First-principles data

the AlSb/InSb₀.₀₆₂₅As₀.₉₃₇₅ interface, pseudomorphic on AlSb(001) was studied in HSE06 + SOC, where its ΔEc (InSb0.0625As0.9375 relative to AlSb) equals -1.469 eV, its ΔEv (AlSb relative to InSb0.0625As0.9375) equals 0.062 eV, its computed Eg(AlSb) equals 1.543 eV and its computed Eg(InAs₀.₉₃₇₅Sb₀.₀₆₂₅) equals 0.137 eV.

Within HSE06 + SOC, the Ga₀.₅₆₂₅Al₀.₄₃₇₅As/In₀.₀₆₂₅Al₀.₃₁₂₅Ga₀.₆₂₅As interface, pseudomorphic on GaAs(001) is found to have a ΔEc (In0.0625Al0.3125Ga0.625As relative to Ga0.5625Al0.4375As) of -0.171 eV, a ΔEv (Ga0.5625Al0.4375As relative to In0.0625Al0.3125Ga0.625As) of -0.0988 eV, a computed Eg(Al₀.₄₃₇₅Ga₀.₅₆₂₅As) of 1.92 eV and a computed Eg(In₀.₀₆₂₅Al₀.₃₁₂₅Ga₀.₆₂₅As) of 1.65 eV.

Within a dielectric-dependent hybrid + SOC, the PbTiO3/KNb0.5Ta0.5O3 interface, pseudomorphic on KNb0.5Ta0.5O3(001) (remark: this method failed a lab check: barrier for electrons) is found to have a ΔEc (KNb0.5Ta0.5O3 relative to PbTiO3) of -0.202 eV.

the Ga₀.₅₆₂₅In₀.₄₃₇₅Sb/In₀.₃₁₂₅Al₀.₂₅Ga₀.₄₃₇₅Sb interface, pseudomorphic on In₀.₃₇₅Al₀.₆₂₅Sb(001) was studied in HSE06 + SOC, where its ΔEc (In0.3125Al0.25Ga0.4375Sb relative to Ga0.5625In0.4375Sb) equals 0.265 eV, its ΔEv (Ga0.5625In0.4375Sb relative to In0.3125Al0.25Ga0.4375Sb) equals 0.0790 eV, its computed Eg(In₀.₄₃₇₅Ga₀.₅₆₂₅Sb) equals 0.227 eV and its computed Eg(In₀.₃₁₂₅Al₀.₂₅Ga₀.₄₃₇₅Sb) equals 0.571 eV.

Al0.4375Ga0.5625N/AlN on GaN(0001) was studied in HSE06 + SOC, where its ΔEc (AlN relative to Al₀.₄₃₇₅Ga₀.₅₆₂₅N) equals 0.864 eV, its computed Eg(Al₀.₄₃₇₅Ga₀.₅₆₂₅N) equals 4.00 eV and its computed Eg(AlN) equals 5.08 eV.

Within HSE06 + SOC, the Cd₀.₈₇₅Zn₀.₁₂₅Se/CdSe interface, pseudomorphic on GaSb(110) is found to have a ΔEc (CdSe relative to Cd0.875Zn0.125Se) of -0.0163 eV, a ΔEv (Cd0.875Zn0.125Se relative to CdSe) of 0.00959 eV, a computed Eg(Zn₀.₁₂₅Cd₀.₈₇₅Se) of 1.40 eV and a computed Eg(CdSe) of 1.39 eV.

Si0.90625Sn0.09375/Si0.875Ge0.125 on Si0.75Ge0.25(001) was studied in HSE06 + SOC, where its ΔEc (Si₀.₈₇₅Ge₀.₁₂₅ relative to Si₀.₉₀₆₂₅Sn₀.₀₉₃₇₅) equals -0.030 eV, its ΔEv (Si₀.₉₀₆₂₅Sn₀.₀₉₃₇₅ relative to Si₀.₈₇₅Ge₀.₁₂₅) equals 0.209 eV, its computed Eg(Si₀.₉₀₆₂₅Sn₀.₀₉₃₇₅) equals 0.818 eV and its computed Eg(Si₀.₈₇₅Ge₀.₁₂₅) equals 0.997 eV.

Within HSE06 + SOC, the GaSb₀.₆₈₇₅As₀.₃₁₂₅/AlAs interface, pseudomorphic on In₀.₆₈₇₅Al₀.₃₁₂₅P(001) is found to have a ΔEc (AlAs relative to GaSb0.6875As0.3125) of -0.162 eV, a ΔEv (GaSb0.6875As0.3125 relative to AlAs) of 1.32 eV, a computed Eg(GaAs₀.₃₁₂₅Sb₀.₆₈₇₅) of 0.698 eV and a computed Eg(AlAs) of 1.85 eV.

the In₀.₂₅Ga₀.₇₅As₀.₄₃₇₅P₀.₅₆₂₅/AlP interface, pseudomorphic on GaAs(001) was studied in HSE06 + SOC, where its ΔEc (AlP relative to In₀.₂₅Ga₀.₇₅As₀.₄₃₇₅P₀.₅₆₂₅) equals -0.381 eV, its ΔEv (In₀.₂₅Ga₀.₇₅As₀.₄₃₇₅P₀.₅₆₂₅ relative to AlP) equals 0.669 eV, its computed Eg(In₀.₂₅Ga₀.₇₅As₀.₄₃₇₅P₀.₅₆₂₅) equals 1.60 eV and its computed Eg(AlP) equals 1.89 eV.

Within HSE06 + SOC, the Al0.6875In0.3125P/In0.3125Al0.0625Ga0.625P interface, pseudomorphic on Al0.6875In0.3125P(001) is found to have a ΔEc (In0.3125Al0.0625Ga0.625P relative to Al0.6875In0.3125P) of 0.292 eV, a ΔEv (Al0.6875In0.3125P relative to In0.3125Al0.0625Ga0.625P) of -0.323 eV, a computed Eg(In₀.₃₁₂₅Al₀.₆₈₇₅P) of 2.186 eV and a computed Eg(In₀.₃₁₂₅Al₀.₀₆₂₅Ga₀.₆₂₅P) of 2.154 eV.

Within HSE06 + SOC, the Sn₀.₀₆₂₅Si₀.₉₃₇₅/Si interface, pseudomorphic on Si₀.₃₁₂₅Ge₀.₆₈₇₅(001) is found to have a ΔEc (Si relative to Sn0.0625Si0.9375) of -0.141 eV, a ΔEv (Sn0.0625Si0.9375 relative to Si) of 0.0660 eV, a computed Eg(Si₀.₉₃₇₅Sn₀.₀₆₂₅) of 0.744 eV and a computed Eg(Si) of 0.669 eV.

Al0.75Ga0.25N/AlN on AlN(0001) was studied in HSE06 + SOC, where its ΔEc (AlN relative to Al₀.₇₅Ga₀.₂₅N) equals 0.460 eV, its computed Eg(Al₀.₇₅Ga₀.₂₅N) equals 5.042 eV and its computed Eg(AlN) equals 5.636 eV.